With MACE-MPA-0 (machine-learned potential), we obtain for InRuNi<sub>2</sub>C [P4/mmm] an isotropic shear modulus μ (Hill approximation) of 62.50 GPa, a Hill Young's modulus E<sub>H</sub> of 167.4 GPa, an elastic tensor component C<sub>11</sub> of 261.2 GPa, an elastic tensor component C<sub>12</sub> of 124.8 GPa, an elastic tensor component C<sub>13</sub> of 120.0 GPa and an elastic tensor component C<sub>33</sub> of 313.2 GPa. Calculations on Mg<sub>16</sub>GaAl<sub>12</sub> [R3m] with r2SCAN yield a Ga-site V<sub>zz</sub> of -3.04 ×10²¹ V/m², a quadrupole asymmetry parameter for gallium of 0.00, a Ga quadrupolar coupling constant C<sub>Q</sub> (absolute value) of 12.6 MHz and a highest nuclear quadrupole resonance frequency of gallium of 6.28 MHz.